We ran r²SCAN on AgSe2 (space group Pnnm) and found that its resistivity rise at 300 K is 0.34 % per K, its resistivity at 77 K is 7.5 μΩ cm, its resistivity of 8nm wire along best of three axes at 300 K is 42 μΩ cm, its current weighted mean free path at 300 K is 4.7 nm, its Drude lifetime at 300 K is 6.8 fs and its electronic thermal conductivity by Wiedemann Franz at 300 K is 21 W/(m K).